{"compound": "GaCdHf4N2", "space_group": "P-6m2, hexagonal", "method": "r2SCAN", "cell volume V [Å³]": 127.7, "number of atoms in the cell": 8}
{"compound": "Fe2BP3O12", "space_group": "P63/m, hexagonal", "method": "vdW-DF-cx", "conventional cell volume (36 atoms) [Å³]": 414.7}
{"compound": "ZnErCsTe3", "space_group": "Cmcm, orthorhombic", "method": "LAK", "conventional cell volume (24 atoms) [Å³]": 906.7}
{"compound": "NiPt2IrSi4", "space_group": "Pm, monoclinic", "method": "PBEsol", "unit-cell volume [Å³]": 111.3, "number of atoms in the cell": 8}
{"compound": "perovskite MnYO3", "method": "SevenNet-0 (machine-learned potential)", "cell volume (20 atoms) [Å³]": 236.0}
{"compound": "Mn2Pt9Au", "space_group": "P4/mmm", "method": "r2SCAN", "unit cell volume (Z = 1) [Å³]": 182.8}
{"compound": "Nb", "method": "PBE", "unit cell volume [Å³]": 36.43, "number of atoms in the cell": 2}
{"compound": "Pb2TeS", "space_group": "P4/mmm, tetragonal", "method": "MACE-MPA-0 (machine-learned potential)", "conventional cell volume [Å³]": 110.7, "number of atoms in the cell": 4}
{"compound": "Ir2Ca2Si", "space_group": "C2/c, monoclinic", "method": "r2SCAN", "cell volume [Å³]": 403.6, "number of formula units Z": 4}
{"compound": "AlInLi2Te4", "space_group": "I-4, tetragonal", "method": "r2SCAN+rVV10", "unit cell volume [Å³]": 498.2, "number of atoms in the cell": 16}
{"compound": "Hf2SnSiO8", "space_group": "Pmmm", "method": "SevenNet-0 (machine-learned potential)", "cell volume [Å³]": 138.4, "number of atoms in the cell": 12}
{"compound": "SnGeO2S2", "space_group": "Cmmm, orthorhombic", "method": "MACE-MPA-0 (machine-learned potential)", "unit cell volume [Å³]": 195.3, "number of atoms in the cell": 12}